{"compound": "α-Ti", "space_group": "P63/mmc", "method": "revTPSS", "cell volume [Å³]": 33.88, "number of atoms in the cell": 2}
{"compound": "SnCl₂F", "space_group": "I4/mmm", "method": "r2SCAN", "cell volume (16 atoms) [Å³]": 473.8}
{"compound": "YMg₂Pt₉", "space_group": "P4/mmm", "method": "r2SCAN", "cell volume (12 atoms) [Å³]": 190.2, "volume per atom [Å³]": 15.85}
{"compound": "LiInZrSe₃", "space_group": "Cmcm", "method": "r2SCAN", "cell volume (24 atoms) [Å³]": 592.3, "volume per atom [Å³]": 24.68}
{"compound": "Pb6SSe3Te2", "space_group": "Pm", "method": "PBEsol", "cell volume (Z = 1) [Å³]": 354.5}
{"compound": "Li₂Rh₃As", "space_group": "R3̄m", "method": "r2SCAN", "cell volume (hexagonal axes) [Å³]": 274.3, "number of atoms in the cell": 18}
{"compound": "KTaO₃ (KTO)", "space_group": "Cmcm", "method": "MACE-MPA-0 (machine-learned potential)", "cell volume (Z = 4) [Å³]": 410.6}
{"compound": "Pb₃InO", "space_group": "Pm3̄m", "method": "LDA+U", "cell volume [Å³]": 119.8, "number of atoms in the cell": 5}
{"compound": "LuCl3", "space_group": "P63/mmc", "method": "r2SCAN+rVV10", "cell volume [Å³]": 245.7, "number of atoms in the cell": 8}
{"compound": "Ru2NbGe", "space_group": "I4/mmm", "method": "r2SCAN", "cell volume (Z = 2) [Å³]": 117.7, "volume per atom [Å³]": 14.71}
{"compound": "LiPO₃ (lithium metaphosphate)", "space_group": "P2₁/c", "method": "r2SCAN", "cell volume [Å³]": 712.2, "number of formula units Z": 12, "volume per atom [Å³]": 11.87}
{"compound": "Cd₇ZnSeTe₇", "space_group": "R3m", "method": "r2SCAN", "cell volume (hexagonal axes) [Å³]": 1612, "number of atoms in the cell": 48, "volume per atom [Å³]": 33.58}
{"compound": "Y₂HfSi", "space_group": "P4/nmm", "method": "r2SCAN", "cell volume (8 atoms) [Å³]": 205.4, "volume per atom [Å³]": 25.67}
{"compound": "FeSi₂ (iron disilicide)", "space_group": "P4/mmm", "method": "r2SCAN", "cell volume (Z = 1) [Å³]": 36.75}
{"compound": "wurtzite zinc sulphide", "space_group": "P6₃mc", "method": "revTPSS", "cell volume [Å³]": 79.32, "number of atoms in the cell": 4}
{"compound": "SnPtS4", "space_group": "P-4m2", "method": "PET-OMat-S (machine-learned potential)", "cell volume [Å³]": 547.0, "number of formula units Z": 4}
{"compound": "AgNS2", "space_group": "Imm2", "method": "PBE+D3(BJ)", "cell volume [Å³]": 140.7, "number of formula units Z": 2, "volume per atom [Å³]": 17.58}
{"compound": "Ti₃Ir₃GeSi₂", "space_group": "P6̄", "method": "PBEsol", "cell volume [Å³]": 130.4, "number of atoms in the cell": 9}
{"compound": "MnSe (manganese(II) selenide)", "space_group": "R3̄m", "method": "PBEsol", "cell volume (hexagonal axes) [Å³]": 111.6, "number of formula units Z": 3}
{"compound": "MoSeTe", "space_group": "Pm", "method": "PBE+D3(BJ)", "cell volume (Z = 2) [Å³]": 132.9, "volume per atom [Å³]": 22.14}
{"compound": "Ge9Si7", "space_group": "Cm", "method": "PET-MAD-S 1.6 (machine-learned potential)", "cell volume [Å³]": 690.5, "number of atoms in the cell": 32, "volume per atom [Å³]": 21.58}
{"compound": "Li₄CuAgGe₂", "space_group": "I4̄2d", "method": "r2SCAN+rVV10", "cell volume [Å³]": 442.2, "number of formula units Z": 4}
{"compound": "TiNbGa₆", "space_group": "P4/mmm", "method": "LDA", "cell volume [Å³]": 119.0, "number of atoms in the cell": 8}
{"compound": "CsCl-type CaHg", "method": "PBEsol", "cell volume [Å³]": 51.46, "number of atoms in the cell": 2}